Crystal & Symmetry & System & Functional & Result & experiment \\
\hline
Ge$_5$Si & P3m1, trigonal & +1.5% biaxial strain in the (11-20) plane & GFN1-xTB (tight binding) & cell volume per atom 24.4 Å3/atom & - \\
Li$_4$Zn$_4$As$_3$P & P$\bar{4}$3m, cubic & - & PET-OMAD-S (machine-learned potential) & transverse elastic wave velocity in the polycrystal 3.103 km s⁻¹; Debye temperature from elastic constants 401.1 K & - \\
MgPbSe$_2$ & P4/mmm, tetragonal & - & PBE & D(E) averaged from about 0.4 eV below to about 0.4 eV above E$_F$ 0.041 states/eV per atom & - \\
HfCoCuGa & P3m1 & - & r2SCAN & theoretical density 10.91 g/cm3; E$_{hull}$ (compound itself excluded from the hull) 34 meV per atom; energy of cohesion 4.82 eV per atom; density of states at the Fermi level 0.24 per eV per atom & - \\
double perovskite MoTiSr2O6 & Fm-3m & double counting: following, kelvin: 600 & PBEsol+DMFT at 600 K & DMFT magnetic-ion character of the band-edge states (lesser of the two edge values, 0 if there is no gap or a broad band defines it) 0.0 % & - \\
W$_2$IrCu & Pmm2, orthorhombic & - & PBEsol & B$_0$ 308 GPa & - \\
SrIr2Ge2 & I4/mmm & - & r2SCAN & theoretical density 10.77 g/cm3; E$_{hull}$ (compound itself excluded from the hull) -96 meV per atom; energy of cohesion 5.48 eV per atom; density of states at the Fermi level 0.23 per eV per atom & - \\
InSnSbO$_6$ & P312, trigonal & - & a calculation of effective masses (r²SCAN on HSE06's structure, without spin-orbit coupling) & effective hole mass m$_h$* along the direction of smallest mass 1.57 m0; m$_h$* along the heaviest direction 21.78 m0; splitting between the top two valence bands at the VBM 0.21 eV; r2SCAN minimum direct CB1–CB2 splitting near the CBM 5.00 eV; closest approach in energy of the top valence band to the next lower band around the VBM 0.00 eV & - \\
half-Heusler TiNiSn & - & at 2.5 GPa & PBE & m$_h$* (harmonic average over directions) 0.933 m0 & - \\
LaRu2Si2N & I4/mmm & - & r2SCAN & formation enthalpy -1.03 eV per atom & - \\
Ga$_4$AlAs$_5$(100) & I$\bar{4}$, tetragonal & 4.5 Å film & PBE & surface energy γ 0.84 J m⁻² & - \\
Rb$_2$Mn$_5$Te$_6$ & Cm, monoclinic & - & PBE & theoretical density 4.54 g/cm3; E$_{hull}$ (compound itself excluded from the hull) 27 meV per atom; energy of cohesion 3.17 eV per atom & - \\
ScAl(OH)$_6$ & R$\bar{3}$, rhombohedral & - & r²SCAN+rVV10 & theoretical density 2.70 g/cm3; E$_{hull}$ (compound itself excluded from the hull) 4 meV per atom; energy of cohesion 4.80 eV per atom & - \\
Li$_3$Cu$_2$P$_2$ & P6$_3$mc, hexagonal & - & r2SCAN & cell volume per atom 14.5 Å3/atom & - \\
AgSbI$_4$ & P2/c, monoclinic & - & r²SCAN+rVV10 & formation enthalpy -0.31 eV per atom & - \\
ZrO$_2$ & P$\bar{3}$m1, trigonal & - & r²SCAN+D4 & theoretical density 4.76 g/cm3; E$_{hull}$ (compound itself excluded from the hull) 302 meV per atom & ZrO2 (phase not stated): density = 5.76 g/cm³ \\